Simulation summary

C3NO2Zr6 [C2/m]
functional: DFT (r2SCAN)
elastic constant C11: 415 GPa
elastic constant C12: 126 GPa
elastic constant C13: 133 GPa
elastic constant C22: 415 GPa
elastic constant C23: 139 GPa
elastic constant C33: 375 GPa

a-SnO2–GeO2–ZnO (63 mol% SnO2, 27 mol% GeO2, 10 mol% ZnO)
functional: r2SCAN+rVV10
remark: a learned potential made the glass
phonon heat capacity Cv(500 K) in the harmonic approximation: 0.486 J/g·K
phonon heat capacity Cv(600 K) in the harmonic approximation: 0.504 J/g·K